When Cl1 F1 Yb1 [P4/nmm, No. 129] is calculated with r²SCAN shifted to the HSE06 gap, the refractive index perpendicular to the c axis at 589 nm is 1.94 and the real part of the refractive index for E ∥ c at 589 nm is 1.86.

When Br6 Cd1 Te1 [C2/m, No. 12] is calculated with r²SCAN+rVV10 shifted to the HSE06 gap, the refractive index at 589 nm for light polarized along b is 2.64, the principal refractive index at 589 nm (axis inclined 54° to c) is 2.72 and the index of refraction at 35° to the a-axis for a wavelength of 589 nm is 3.03.

When Br8 Cs1 Hg2 V1 [P-1, No. 2] is calculated with r²SCAN+rVV10 shifted to the HSE06 gap, the 589 nm refractive index along an indicatrix axis inclined at 27° to b is 1.95, the index of refraction at 34° to the a-axis for a wavelength of 589 nm is 2.01 and the principal refractive index at 589 nm (axis inclined 54° to c) is 2.14.

We ran r²SCAN shifted to the HSE06 gap on C4 Fe1 K2 O4 [Fddd, No. 70] and found that its refractive index along the a axis at 589 nm is 2.07, its refractive index at 589 nm for light polarized along b is 1.84 and its real part of the refractive index for E ∥ c at 589 nm is 1.98.

We ran r²SCAN shifted to the HSE06 gap on Al2 F2 O8 P2 Sr1 [P212121, No. 19] and found that its refractive index along the a axis at 589 nm is 1.58, its refractive index at 589 nm for light polarized along b is 1.60 and its real part of the refractive index for E ∥ c at 589 nm is 1.60.

When C8H6N2O [P21/c, No. 14] is calculated with r²SCAN+rVV10 shifted to the HSE06 gap, the index of refraction at 25° to the a-axis for a wavelength of 589 nm is 1.58, the refractive index at 589 nm for light polarized along b is 2.01 and the principal refractive index at 589 nm (axis inclined 23° to c) is 2.20.

We ran r²SCAN+rVV10 shifted to the HSE06 gap on RbSrBr2Cl [Cmcm] and found that its refractive index along the a axis at 589 nm is 1.72, its refractive index at 589 nm for light polarized along b is 1.71 and its real part of the refractive index for E ∥ c at 589 nm is 1.69.

We ran r²SCAN+U shifted to the HSE06 gap on Tl3WF6 [C2/m] and found that its refractive index n for 589 nm light polarised normal to (001) is 1.94, its refractive index at 589 nm for light polarized along b is 1.99 and its refractive index along the a axis at 589 nm is 2.01.